Computed values

H6 Os1 Yb2 [No. 225], temperature: 300
functional: Boltzmann equation in r2SCAN
average κL (r2SCAN, 300 K): 8.97 W/m-K
r2SCAN BTE phonon thermal conductivity κph in the direction of poorest heat conduction at 300 K: 8.97 W/m-K
κL anisotropy (max/min) at 300 K from the r²SCAN phonon BTE: 1.00
mean relative phonon linewidth at 300 K (r2SCAN): 3.9 %
r2SCAN BTE coherent share of κ_lat at 300 K: 2.00 %

F6 Mg1 Ra2 (1 0 0) [No. 139], 6.1 Å film
functional: r2SCAN
surface ionization potential (IP): 7.6 eV

PtAl2Br4Cl4 [C2/m]
functional: HSE06
calculated Eg (direct): 3.30 eV
calculated band gap with SOC: 3.13 eV
calculated lowest direct energy gap with spin–orbit effects: 3.16 eV

Ta1 W2 [No. 227]
functional: HISS
DOS near EF (about ±0.2 eV): 0.456 states/eV per atom